Calculated properties

crystal, symmetry, method, result
monoclinic Cu2P7, C2/m, r2SCAN meta-GGA, average second-order on-site IFC of Cu atoms 96 N/m; average second-order on-site IFC of P atoms 214 N/m
tetragonal HfZrSi2O8, I-4m2, r2SCAN meta-GGA, average second-order on-site IFC of Hf atoms 372 N/m; average second-order on-site IFC of Zr atoms 378 N/m; average second-order on-site IFC of Si atoms 744 N/m; average second-order on-site IFC of O atoms 321 N/m